Simulation summary

When EuFe2Cl8 (space group P2/c) is calculated with r2SCAN+U+rVV10, the magnetization M is 0.0 μB per atom.
We ran r2SCAN+U on SrNiCoF6 (space group P-31c) and found that its magnetization M is 0.6 μB per atom.